Calculated properties

* GeSi2C2 [R3m]: r²SCAN+rVV10 volume of the conventional unit cell (hexagonal axes) 392.6 Å³, number of formula units Z 6, volume per atom 13.09 Å³
* gallium-II [I-43d]: PBEsol cell volume V 214.2 Å³, number of atoms in the cell 12
* MgAl(HPO4)(PO4)·2H2O [P21]: r2SCAN volume of the unit cell (Z = 2) 375.1 Å³
* CsAgBr2 [P4/nmm]: r²SCAN+D3(BJ)+SOC unit cell volume (8 atoms) 280.1 Å³
* cadmium telluride (CdTe) [P63/mmc]: r2SCAN cell volume V 113.9 Å³, number of atoms in the cell 4
* RbNaO [R-3m]: PBEsol (remark: doubtful: two programs disagree under PBEsol) unit cell volume (hexagonal axes, 18 atoms) 408.8 Å³
* BeO [Cmc21]: r2SCAN volume of the unit cell (Z = 28) 387.0 Å³, volume per atom 6.910 Å³
* KSn4Te5 [C2/m]: r²SCAN+rVV10 unit cell volume 652.4 Å³, number of atoms in the cell 20, volume per atom 32.62 Å³
* AgGa3As2Se2 [P-4m2]: PBEsol unit-cell volume (Z = 1) 188.7 Å³, volume per atom 23.58 Å³
* ZrHf2SiO8 [Imm2]: PET-OMat-S (machine-learned potential) unit cell volume (Z = 2) 277.6 Å³
* Ga2AsSb [P-4m2]: LDA unit cell volume 199.4 Å³, number of formula units Z 2
* Zn4SSeTe2 [Amm2]: PET-OMat-S (machine-learned potential) cell volume V (16 atoms) 409.7 Å³
* Mg2Ti3N2 [P63/mmc]: r2SCAN unit cell volume (14 atoms) 197.1 Å³, volume per atom 14.08 Å³
* ZrHfN2 [P-6m2]: r²SCAN+rVV10 volume of the unit cell 46.92 Å³, number of formula units Z 1, volume per atom 11.73 Å³
* Pt2In3 [P-3m1]: HSE06 unit cell volume (5 atoms) 100.4 Å³
* CuAl3 [P4/mmm]: r2SCAN cell volume V (Z = 1) 58.35 Å³
* Mg2Ti4CN [P-3m1]: PET-OMAD-S (machine-learned potential) unit-cell volume (8 atoms) 116.9 Å³, volume per atom 14.61 Å³
* AuSb4 [C2/c]: r2SCAN cell volume (Z = 4) 557.5 Å³
* Th2PaIr3Pd2 [Cmcm]: r2SCAN volume of the unit cell (32 atoms) 656.6 Å³, volume per atom 20.52 Å³
* HfZr2ScGa4Sb4 [Imm2]: PET-OMAD-S (machine-learned potential) unit cell volume (24 atoms) 504.7 Å³
* Pb3CaO4 [Cmmm]: MACE-MPA-0 (machine-learned potential) cell volume 278.8 Å³, number of formula units Z 2
* BaNdInO4 [P21/c]: r2SCAN volume of the unit cell (28 atoms) 448.0 Å³
* Tb3CoPt2Ga3 [P-62m]: PBE volume of the unit cell (Z = 1) 174.0 Å³
* Sc3CP [Cmcm]: r²SCAN+D3(BJ) volume of the conventional unit cell 327.1 Å³, number of formula units Z 4, volume per atom 16.35 Å³